compound & space group & method & result \\
\hline
FrO8Ru2 & R-3m & DFT (r2SCAN) & T_C 69 K; mean-field ordering temperature 90 K; paramagnetic Curie–Weiss temperature 90 K; bandwidth of the spin-wave dispersion 144 meV \\
Sc12MgAl3 & P4/mmm & DFT (r2SCAN) & T_C 225 K; mean-field ordering temperature 362 K; paramagnetic Curie–Weiss temperature 355 K; bandwidth of the spin-wave dispersion 951 meV \\
AgCu3Ni4O12 & Im-3 & DFT (r2SCAN) & T_C 386 K; mean-field ordering temperature 550 K; paramagnetic Curie–Weiss temperature 550 K; bandwidth of the spin-wave dispersion 1180 meV \\
Cl6CrRh & C2 & r²SCAN+U+rVV10 & T_C 3.0 K; mean-field ordering temperature 4.3 K; paramagnetic Curie–Weiss temperature 4.3 K; bandwidth of the spin-wave dispersion 1.3 meV; spin wave stiffness D 3.5 meV Å²; exchange stiffness A 0.02 pJ/m \\